Sc3Mg12Ag (space group P4/mmm) by r²SCAN → average Bader volume per Sc atom 18.9 Å³, average Bader volume per Mg atom 20.6 Å³, average Bader volume per Ag atom 50.3 Å³